First-principles data

Calculations on Co5Te4O11Cl4 [No. 2] with r2SCAN+U+rVV10 yield a conventional cell volume of 780.0 Å³, a number of formula units Z of 2 and a volume per atom of 16.25 Å³.
With optPBE-vdW, we obtain for BeCu2SiSe4 [No. 121] a unit cell volume (Z = 2) of 329.6 Å³.
Calculations on Ti5SnS4 [No. 187] with DFT (PBE) yield a unit cell volume (10 atoms) of 160.7 Å³.
With r2SCAN+rVV10, we obtain for C16H16BrNO5 [No. 4] a unit cell volume of 737.9 Å³, a number of formula units Z of 2 and a volume per atom of 9.460 Å³.
Calculations on Zr3O [No. 167] with DFT (r2SCAN) yield a conventional cell volume (hexagonal axes) of 431.7 Å³ and a number of formula units Z of 6.
With DFT (PBEsol), we obtain for TaSn [No. 216] a unit cell volume of 242.1 Å³ and a number of atoms in the cell of 8.
Calculations on MnSe [No. 194] with MACE-MPA-0 (machine-learned potential) (remark: not the ground state) yield a unit-cell volume of 80.53 Å³, a number of formula units Z of 2 and a volume per atom of 20.13 Å³.
With MACE-MPA-0 (machine-learned potential), we obtain for YZrP [Fmmm] a unit-cell volume (24 atoms) of 493.7 Å³.
With hybrid DFT (HSE06), we obtain for NaSr(BF4)(SO4) [No. 59] a volume of the unit cell (Z = 2) of 330.0 Å³ and a volume per atom of 13.75 Å³.
Calculations on ordered ZnTe0.5S0.5 [No. 122] with HSEsol yield a volume of the conventional unit cell of 372.0 Å³ and a number of atoms in the cell of 16.
With r2SCAN+rVV10, we obtain for MgIn2Te4 [No. 82] a unit-cell volume (14 atoms) of 492.5 Å³ and a volume per atom of 35.18 Å³.
With r2SCAN+D3(BJ), we obtain for TiSeTe [No. 11] a unit cell volume (Z = 2) of 148.3 Å³ and a volume per atom of 24.72 Å³.
Calculations on VIrSi [No. 189] with MACE-MPA-0 (machine-learned potential) yield a unit cell volume of 123.5 Å³ and a number of atoms in the cell of 9.
With DFT (r2SCAN), we obtain for Hg2As2O7 [No. 15] a unit-cell volume (Z = 4) of 632.3 Å³.
With r2SCAN+rVV10, we obtain for Li2Ga2Ge2Si10Se2S [No. 164] a cell volume V of 393.3 Å³ and a number of formula units Z of 1.
Calculations on CdYCu4 [No. 216] with DFT (r2SCAN) yield a unit cell volume (Z = 4) of 367.7 Å³ and a volume per atom of 15.32 Å³.